Computed values

crystal & symmetry & system & functional & remark & result \\
\hline
amorphous Ta54Ba25Zr21 oxide & - & - & r²SCAN & a learned potential made the glass & static dielectric constant 15.7 \\
C$_{5}$H$_{5}$N$_{3}$S$_{3}$ & C2/c, monoclinic & - & HSE06+D3 & - & net moment 0.00 μB per atom \\
AuBa$_{2}$O$_{3}$ & Cmcm, orthorhombic & - & r²SCAN & - & bulk over shear modulus 2.23; longitudinal sound speed 4.00 km/s; transverse sound speed 2.12 km/s; mean sound speed 2.37 km/s; Debye temperature 266 K; minimum lattice thermal conductivity 0.65 W/(m K) \\
SnMn$_{3}$Nb$_{2}$ & R$\bar{3}$m, rhombohedral & - & PBEsol & - & calculated band gap 0.00 eV \\
Magnéli phase V$_{7}$O$_{13}$ & - & - & r2SCAN+U+rVV10 & - & bulk modulus 213 GPa \\
ThNF & R$\bar{3}$m, rhombohedral & biaxial ε$_{∥}$ = +2.25%, (0001) plane & r²SCAN & - & lowest optical phonon at the zone centre (negative if imaginary) 96.06 cm⁻¹ \\
SnCuSr & P$\bar{6}$m2, hexagonal & - & r²SCAN & - & daylight through a 10 nm film 45 %; width of hyperbolic range 0.37 eV; mean interband ε2 from 800 to 2500 nm 11 \\
CdAgSb & F$\bar{4}$3m, cubic & - & r2SCAN+rVV10 & - & unscreened plasma energy of free electrons 5.00 eV; lowest plasmon 11.20 eV; sunlight absorbed by an opaque piece 43 %; daylight through a 10 nm film 10 %; mean interband ε2 from 800 to 2500 nm 6.2 \\
InBiO$_{3}$ & C2/c, monoclinic & - & r²SCAN & - & electron mass (at 9° from [10−1]) 0.55 m_e; electron mass (along b) 0.86 m_e; electron mass (at 8° from [101]) 1.6 m_e \\
SnHf$_{2}$O$_{6}$ & P4$_{2}$/mnm, tetragonal & - & HSE06 & - & net moment 0.00 μB per atom \\
ZrSiSe(001) (P4/nmm)/BaMg$_{2}$P$_{2}$(0001) (P$\bar{3}$m1) & - & - & r2SCAN+rVV10 & this method failed a lab check: work of separation & work of separation 0.61 J/m² \\
La$_{2}$STeH$_{2}$ & P$\bar{3}$m1, trigonal & - & mBEEF & - & volume 20.5 Å³ per atom \\
Ag$_{2}$La$_{2}$O$_{2}$TeSe & P4mm, tetragonal & point defect F$_{\mathrm{O}}$ & DD-RSH-CAM & - & transition level above valence band (+1/0) 2.35 eV; transition level below conduction band (+1/0) 0.01 eV; transition level above valence band (0/-1) 2.36 eV; transition level below conduction band (0/-1) 0.01 eV \\
Sr2PdPtO6 & R-3 & - & r²SCAN & - & mean phonon frequency (Sr) 143 cm-1; mean phonon frequency (Pd) 228 cm-1; mean phonon frequency (Pt) 177 cm-1; mean phonon frequency (O) 375 cm-1 \\
Ca3BiTe & Cmce & - & r2SCAN+rVV10 shifted to the HSE06 gap & - & calculated onset above band gap 0.35 eV; onset of direct absorption at 10 per μm 1.22 eV; direct absorption at 589 nm 10 per μm; efficiency of an ideal solar cell 0.5 μm thick by direct absorption 14.9 % \\
Ge3TeSe2 & P21/m & - & r2SCAN + SOC & The undoped crystal's own electrons and holes change the coefficient by 10 μV/K or more up to 10¹⁸ per cm³ at 300 K, up to 10¹⁹ at 600 K and up to 10²⁰ at 900 K, and the second set's often at heavier doping and lower temperature too. Those values, of which some even have their sign reversed, hang on the gap, and on giving electrons and holes the same relaxation time. r2SCAN usually makes a gap too narrow. HSE06 gives these bands a gap of 0.42 eV & undoped conductivity over relaxation time (best conducting, 300 K) 0.031 ×10¹⁸ per Ω m s; undoped conductivity over relaxation time (best conducting, 600 K) 0.79 ×10¹⁸ per Ω m s; undoped conductivity over relaxation time (best conducting, 900 K) 2.7 ×10¹⁸ per Ω m s; undoped conductivity over relaxation time (second, 300 K) 0.030 ×10¹⁸ per Ω m s; undoped conductivity over relaxation time (second, 600 K) 0.73 ×10¹⁸ per Ω m s; undoped conductivity over relaxation time (second, 900 K) 2.6 ×10¹⁸ per Ω m s \\
C$_{18}$H$_{4}$I$_{4}$N$_{4}$S$_{4}$ & P$\bar{1}$, triclinic & - & PET-OMat-S+D3(BJ) (machine-learned potential) & without LO-TO splitting & top optical phonon 3125 cm⁻¹ \\
NaNb3O8 & Ibam & holes & HSE06 + SOC & - & Seebeck coefficient at 300 K (doping 1e+18 per cm³) 695 μV/K; Seebeck coefficient at 300 K (doping 1e+19 per cm³) 496 μV/K; Seebeck coefficient at 300 K (doping 1e+20 per cm³) 298 μV/K; Seebeck coefficient at 300 K (doping 1e+21 per cm³) 101 μV/K \\
Mn3Nb8O16 & Pmna & - & r2SCAN+U & - & energy of formation -2.58 eV per atom \\
Mg3WN4 & Pmn21 & interstitial N, in the growth that favours it most & r2SCAN with HSE06 band edges & further charges may be stable & formation energy with Fermi level at valence band top (charge +3) 1.88 eV; formation energy with Fermi level at valence band top (charge +2) 1.96 eV; formation energy with Fermi level at valence band top (charge +1) 2.51 eV; formation energy with Fermi level at valence band top (charge 0) 3.84 eV; formation energy with Fermi level at valence band top (charge -1) 6.73 eV; formation energy with Fermi level at valence band top (charge -2) 10.92 eV \\
AlGaTi$_{4}$N$_{2}$ & P$\bar{6}$m2, hexagonal & - & PBEsol & - & calculated band gap 0.00 eV \\
Ga$_{4}$Ho$_{3}$(001) slab & Immm, orthorhombic & - & r2SCAN+rVV10 & - & surface energy 1.08 J/m² \\
CsIn7S9 & Pmmn & at 600 K & r2SCAN+rVV10 & - & cubic forces at classical thermal displacements percent of harmonic 28; four phonon percent of heat carrying phonons scattering 24; tunnelling percent of conductivity 35 \\
Cs2YLuS4 & P-3m1 & on the lattice of Cs2LaLuS4 & r²SCAN & - & calculated band gap 2.68 eV \\